formula & space group & method & a [Å] & ρ [g/cm³] & mean NN distance [Å] & shortest interatomic distance d_min [Å] \\
\hline
HfNH & F-43m & HSE & 4.931 & 10.72 & 2.135 & 2.135 \\